1. GeSbS in C2/m: HSE06 hybrid DFT computed electronic band gap 0.00 eV
2. Hf₄PdC₃ in R3̄m: HSE06 hybrid DFT computed electronic band gap 0.00 eV